DFT results

- tetragonal PbF4(001) covered by cubic C(111): r2SCAN+rVV10 shortest nearest-neighbor distance across the interface 1.37 Å
- cubic AlSb(110) covered by cubic Cu(110): r2SCAN+rVV10 shortest nearest-neighbor distance across the interface 2.47 Å, interfacial dipole shift 0.16 eV